Computed values

CaAg$_{2}$GeF$_{8}$ (Cmmm) by DD-RSH-CAM → theoretical widest DOS gap near the Fermi level E$_{F}$ 7.524 eV, theoretical energy separation between the highest filled and lowest empty states 7.524 eV
Si$_{3}$CGe$_{2}$ (C222$_{1}$), Sn substituting for C, 1 in 4 by HSE06 → theoretical widest DOS gap near the Fermi level E$_{F}$ 0.324 eV, theoretical energy separation between the highest filled and lowest empty states 0.324 eV